{"compound": "CsAgTiCl6", "space_group": "P312", "method": "r2SCAN+rVV10", "electric field gradient V_zz at Cs [×10²¹ V/m²]": -5.21, "(V_xx − V_yy)/V_zz at the Cs site": 0.02, "magnitude of the Cs quadrupole coupling constant [MHz]": 0.432, "highest Cs NQR frequency [MHz]": 0.093, "electric field gradient V_zz at Ag [×10²¹ V/m²]": 1.96, "(V_xx − V_yy)/V_zz at the Ag site": 0.08}
{"compound": "Ra2NpS4", "space_group": "Pbam", "method": "r2SCAN+rVV10 shifted to the HSE06 gap", "static refractive index n(0)": 2.23, "high-frequency relative permittivity": 4.97, "optical constant n at 589 nm": 2.35, "birefringence in the long-wavelength limit": 0.084, "Δn at 589 nm": 0.142, "photon energy hν at the 1 per micron onset of direct absorption [eV]": 2.54}
{"compound": "cubic antiperovskite CMgNi₃", "method": "PBEsol", "spin moment at the Ni site [μ_B]": 0.00}
{"compound": "BaPd₂S₄Sn", "space_group": "#5", "method": "r2SCAN", "ΔH_f [eV per atom]": -0.91}
{"compound": "Ti2Sb", "space_group": "Pnma", "method": "MS0", "density of states within about 0.4 eV of the Fermi energy [states/eV per atom]": 0.849}
{"compound": "Sn-Hf-In-O glass (cation ratio Sn:Hf:In = 59:29:12)", "method": "r2SCAN+rVV10", "remark": "a learned potential made the glass", "density (d) [g/cm3]": 7.456, "elastic modulus [GPa]": 138.215, "average coordination number of the cations": 6.084, "mean nearest-neighbour bond distance [Å]": 2.096, "formation energy [eV per atom]": -2.320}
{"compound": "Ga3BP4", "space_group": "P-4m2", "system": "Hg substituting for Ga (site 2 of 2), 1 in 12", "method": "DD-r2SCANH", "calculated occupied-unoccupied gap [eV]": 0.000, "maximum site-projected spin moment [μ_B]": 0.127}
{"compound": "S₃Sr₂Zn", "space_group": "#62", "method": "r2SCAN", "average total dielectric constant (electronic + ionic)": 12.0, "mean energy ⟨ħω⟩ of the polar phonon modes [meV]": 34, "mean energy of the phonon modes ⟨E_ph⟩ [meV]": 21}
{"compound": "K2CaThO4", "space_group": "P2/m", "method": "r2SCAN + spin-orbit coupling", "E_g (r2SCAN+SOC) [eV]": 3.93}
{"compound": "calcite-type vanadium borate", "system": "double counting: following, kelvin: 600", "method": "r2SCAN+DMFT at 600 K", "share of the density of states projected onto magnetic ions at the poorer gap edge in dynamical mean-field theory (0 if there is no gap or a wide band sets it) [%]": 91}
{"compound": "F₈Li₂Np", "space_group": "#139", "method": "r2SCAN", "absolute local spin moment on Np including SOC [μ_B]": 0.89, "total spin moment (SOC included) [μB per formula unit]": 0.94}
{"compound": "Se₅SnSr₄ (100)", "space_group": "#79", "system": "terminated by half a layer of SnSe over SrSe, from the bulk band edges", "method": "HSE06", "surface IP [eV]": 4.56}
{"compound": "PdPt4Au", "space_group": "P4/mmm", "method": "r2SCAN", "electric field gradient V_zz at Pd [×10²¹ V/m²]": 3.38, "(V_xx − V_yy)/V_zz at the Pd site": 0.00, "magnitude of the Pd quadrupole coupling constant [MHz]": 53.9, "highest Pd NQR frequency [MHz]": 16.2}
{"compound": "ordered Zn₀.₂₅Hg₀.₇₅Te", "space_group": "#160", "method": "r2SCAN", "calculated E_gap [eV]": 0.00}
{"compound": "ordered Hf₀.₅Zr₀.₅O₂", "space_group": "#7", "system": "F–Sr complex (F(O)–Sr(Hf)), alloy in an ordered configuration", "method": "r2SCAN", "metastable charge-state transition level (-/0) referenced to the VBM [eV]": 0.20, "metastable charge-state transition level (2-/-) referenced to the VBM [eV]": 4.71}
{"compound": "La₅Sn₃", "space_group": "#193", "method": "r2SCAN", "ΔH_f [eV per atom]": -0.83}
{"compound": "Sc2W2Si2C", "space_group": "C2/m", "method": "r2SCAN", "mean net atomic charge of Sc from Bader analysis [e]": 1.63, "mean net atomic charge of W from Bader analysis [e]": 0.24, "mean net atomic charge of Si from Bader analysis [e]": -0.95, "mean net atomic charge of C from Bader analysis [e]": -1.85}
{"compound": "Bi₃SbTe₂", "space_group": "#164", "method": "r2SCAN+rVV10", "magnetic moment per atom [μB/atom]": 0.00}
{"compound": "ordered MoSe₁.₅S₀.₅", "space_group": "#156", "system": "free holes", "method": "HSE06 + spin-orbit coupling", "S at carrier concentration 1e+18 cm⁻³ and T = 600 K [μV K⁻¹]": 574, "S at carrier concentration 1e+19 cm⁻³ and T = 600 K [μV K⁻¹]": 377, "S at carrier concentration 1e+20 cm⁻³ and T = 600 K [μV K⁻¹]": 194, "S at carrier concentration 1e+21 cm⁻³ and T = 600 K [μV K⁻¹]": 71}
{"compound": "Br₈CsH₂Pa", "space_group": "#2", "method": "r2SCAN+rVV10", "electric field gradient V_zz at Cs [×10²¹ V/m²]": -1.49, "(V_xx − V_yy)/V_zz at the Cs site": 0.81, "magnitude of the Cs quadrupole coupling constant [MHz]": 0.123, "highest Cs NQR frequency [MHz]": 0.025, "electric field gradient V_zz at Pa [×10²¹ V/m²]": -3.68, "(V_xx − V_yy)/V_zz at the Pa site": 0.94}
{"compound": "NbRhCuIn", "space_group": "F-43m", "system": "(110) surface, 8.9 Å film", "method": "vdW-DF3-opt2", "remark": "doubtful: it includes the strain energy of another functional's geometry", "surface formation energy [J m-2]": 1.84}
{"compound": "B₄CuLi₆O₁₀", "space_group": "#2", "system": "300 K", "method": "r2SCAN", "intragrain lattice thermal conductivity along a for a grain size of 100 nm [W/m·K]": 3.2, "lattice thermal conductivity along the b axis within a single 100 nm grain [W/m·K]": 2.9, "intragrain lattice thermal conductivity along c for a grain size of 100 nm [W/m·K]": 3.0}
{"compound": "Ag₆CaGa₄", "space_group": "#187", "system": "Sn incorporated on the Ga sublattice (Sn(Ga)) (9-fold site), 1-in-12 replacement", "method": "r2SCAN", "substitution energy E_sub [eV]": 0.42}
{"compound": "zincblende aluminum nitride", "system": "Be incorporated on the Al sublattice (Be(Al))", "method": "r2SCAN with HSE06 band edges", "remark": "further charges may be stable", "emission bandwidth at 300 K for electron capture by a center of charge 0 [eV]": 0.69}
{"compound": "Fe2Pt3Al", "space_group": "Cmmm", "system": "(010) surface, 11.7 Å film", "method": "HISS", "calculated E_gap [eV]": 0.00}
{"compound": "Al₄IrNi₂Ru", "space_group": "#25", "system": "ε_biax = +1.5% in the (001) plane", "method": "r2SCAN", "a-axis length [Å]": 3.027, "b-axis lattice constant [Å]": 4.174, "c-axis lattice parameter [Å]": 8.130, "theoretical density [g/cm3]": 8.383, "avg. NN distance r_NN [Å]": 2.501, "shortest Ir–neighbor distance in the first coordination shell [Å]": 2.532}
{"compound": "KAlSb4", "space_group": "Pnma", "method": "r2SCAN+rVV10", "calculated E_gap [eV]": 0.50}
{"compound": "WY₂", "space_group": "#139", "system": "pressurized to 2 GPa", "method": "r2SCAN", "volume per atom [A^3/atom]": 25.6}
{"compound": "Ga₃Si₂Sr₃", "space_group": "#63", "method": "r2SCAN", "colour parameter L*": 72, "a* coordinate in CIELAB color space": 2, "CIE b*": -3, "metric chroma C*_ab": 4}
{"compound": "In₂SeTe₂", "space_group": "#9", "method": "r2SCAN+rVV10", "elastic constant C11 [GPa]": 52.3, "elastic constant C12 [GPa]": 17.3, "elastic constant C13 [GPa]": 10.5, "elastic constant C22 [GPa]": 41.4, "elastic constant C23 [GPa]": 7.0, "elastic constant C33 [GPa]": 53.3}
{"compound": "monoclinic gallium oxide", "system": "Cl–Mg complex (Cl(O)–Mg(Ga))", "method": "HSE06", "pair binding energy for Fermi level at the host's own trapped hole's level (energy cost of separating the pair) [eV]": 0.19, "pair binding energy for Fermi energy at mid-gap (energy cost of separating the pair) [eV]": 0.65, "pair binding energy for Fermi energy at the conduction band edge (energy cost of separating the pair) [eV]": 0.65, "pair binding energy for neutral pair from neutral constituents (energy cost of separating the pair) [eV]": 4.05}
{"compound": "HfMoS₈Sn₂", "space_group": "#12", "system": "ε_biax = -0.8% in the (001) plane", "method": "PBEsol+DMFT", "maximum long-time d-shell magnetic moment in the paramagnetic phase [μ_B]": 1.179, "largest instantaneous d-shell magnetic moment [μ_B]": 2.049}